{"formula": "Pt3CrO8", "sg": "P63mc", "xc": "r²SCAN", "E above hull [meV atom⁻¹]": 106, "cohesive energy [eV atom⁻¹]": 4.51, "DOS at EF [per eV per atom]": 0.14, "Sommerfeld parameter γ from the bare DOS at EF [mJ/(mol K²)]": 4.0, "density [g/cm³]": 9.20, "spin-orbit-corrected formation energy per atom [eV atom⁻¹]": -0.933}
{"formula": "Ir2 Pt3 Ti4", "sg": "C2/m", "xc": "r²SCAN", "E above hull [meV atom⁻¹]": 72, "cohesive energy [eV atom⁻¹]": 6.48, "DOS at EF [per eV per atom]": 0.62, "Sommerfeld parameter γ from the bare DOS at EF [mJ/(mol K²)]": 13.23, "density [g/cm³]": 14.15, "spin-orbit-corrected formation energy per atom [eV atom⁻¹]": -0.910}
{"formula": "Ni2 P2 Tm1", "sg": "I4/mmm", "xc": "r²SCAN", "E above hull [meV atom⁻¹]": 0.0, "DOS at EF [per eV per atom]": 0.28, "Sommerfeld parameter γ from the bare DOS at EF [mJ/(mol K²)]": 3.25, "density [g/cm³]": 8.53}
{"formula": "Fe1 La5 Pb3", "sg": "P63/mcm", "xc": "r²SCAN", "E above hull [meV atom⁻¹]": 142, "cohesive energy [eV atom⁻¹]": 4.17, "DOS at EF [per eV per atom]": 0.43, "Sommerfeld parameter γ from the bare DOS at EF [mJ/(mol K²)]": 9.18, "density [g/cm³]": 7.79, "spin-orbit-corrected formation energy per atom [eV atom⁻¹]": -0.546}
{"formula": "Ga2 Ge1 Sc5", "sg": "I4/mcm", "xc": "r²SCAN", "E above hull [meV atom⁻¹]": 40, "cohesive energy [eV atom⁻¹]": 4.38, "DOS at EF [per eV per atom]": 0.72, "Sommerfeld parameter γ from the bare DOS at EF [mJ/(mol K²)]": 13.60, "density [g/cm³]": 4.44}
{"formula": "Hf1 Sn4 Ti6", "sg": "R-3m", "xc": "r²SCAN", "E above hull [meV atom⁻¹]": 14, "cohesive energy [eV atom⁻¹]": 4.71, "DOS at EF [per eV per atom]": 0.60, "Sommerfeld parameter γ from the bare DOS at EF [mJ/(mol K²)]": 15.5, "density [g/cm³]": 7.33, "spin-orbit-corrected formation energy per atom [eV atom⁻¹]": -0.395}
{"formula": "Au2 Ga2 Sc1 Zn2", "sg": "R-3m", "xc": "r²SCAN", "E above hull [meV atom⁻¹]": 26, "cohesive energy [eV atom⁻¹]": 3.21, "DOS at EF [per eV per atom]": 0.28, "Sommerfeld parameter γ from the bare DOS at EF [mJ/(mol K²)]": 4.62, "density [g/cm³]": 9.71, "spin-orbit-corrected formation energy per atom [eV atom⁻¹]": -0.447}
{"formula": "Cr1 Mo2 V1", "sg": "F-43m", "xc": "r²SCAN", "E above hull [meV atom⁻¹]": 103, "cohesive energy [eV atom⁻¹]": 4.85, "DOS at EF [per eV per atom]": 0.52, "Sommerfeld parameter γ from the bare DOS at EF [mJ/(mol K²)]": 4.84, "density [g/cm³]": 8.59}
{"formula": "Al1 Ga1 La2 Pt4", "sg": "P-3m1", "xc": "r²SCAN", "E above hull [meV atom⁻¹]": 41, "cohesive energy [eV atom⁻¹]": 5.76, "DOS at EF [per eV per atom]": 0.44, "Sommerfeld parameter γ from the bare DOS at EF [mJ/(mol K²)]": 8.32, "density [g/cm³]": 11.53, "spin-orbit-corrected formation energy per atom [eV atom⁻¹]": -1.102}
{"formula": "TiNb2O6", "sg": "C2", "xc": "r2SCAN+U", "E above hull [meV atom⁻¹]": 45, "DOS at EF [per eV per atom]": 0.23, "Sommerfeld parameter γ from the bare DOS at EF [mJ/(mol K²)]": 4.86, "density [g/cm³]": 5.39}
{"formula": "B1 Hf1 In1 Ti2", "sg": "P4/mmm", "xc": "r²SCAN", "E above hull [meV atom⁻¹]": 35, "cohesive energy [eV atom⁻¹]": 5.32, "DOS at EF [per eV per atom]": 0.27, "Sommerfeld parameter γ from the bare DOS at EF [mJ/(mol K²)]": 3.20, "density [g/cm³]": 7.71, "spin-orbit-corrected formation energy per atom [eV atom⁻¹]": -0.458}
{"formula": "Fe3 Ga1 Pd12", "sg": "P4/mmm", "xc": "r²SCAN", "E above hull [meV atom⁻¹]": 18, "cohesive energy [eV atom⁻¹]": 4.36, "DOS at EF [per eV per atom]": 0.50, "Sommerfeld parameter γ from the bare DOS at EF [mJ/(mol K²)]": 18.9, "density [g/cm³]": 10.88}
{"formula": "La12MgAl3", "sg": "P4/mmm", "xc": "r²SCAN", "E above hull [meV atom⁻¹]": 40, "cohesive energy [eV atom⁻¹]": 3.90, "DOS at EF [per eV per atom]": 1.30, "Sommerfeld parameter γ from the bare DOS at EF [mJ/(mol K²)]": 48.8, "density [g/cm³]": 5.80}
{"formula": "Cu1 Fe1 Sn4 Sr2", "sg": "Amm2", "xc": "r²SCAN", "E above hull [meV atom⁻¹]": 96, "cohesive energy [eV atom⁻¹]": 3.51, "DOS at EF [per eV per atom]": 0.41, "Sommerfeld parameter γ from the bare DOS at EF [mJ/(mol K²)]": 7.84, "density [g/cm³]": 6.18, "spin-orbit-corrected formation energy per atom [eV atom⁻¹]": -0.364}
{"formula": "Ag3 Ga2 Zn2", "sg": "C2/m", "xc": "r²SCAN", "E above hull [meV atom⁻¹]": 51, "cohesive energy [eV atom⁻¹]": 2.45, "DOS at EF [per eV per atom]": 0.29, "Sommerfeld parameter γ from the bare DOS at EF [mJ/(mol K²)]": 4.76, "density [g/cm³]": 8.66}
{"formula": "Mo1 Ni4 Pt5", "sg": "P4/mmm", "xc": "r²SCAN", "E above hull [meV atom⁻¹]": 32, "cohesive energy [eV atom⁻¹]": 5.43, "DOS at EF [per eV per atom]": 0.97, "Sommerfeld parameter γ from the bare DOS at EF [mJ/(mol K²)]": 22.9, "density [g/cm³]": 16.04, "spin-orbit-corrected formation energy per atom [eV atom⁻¹]": -0.161}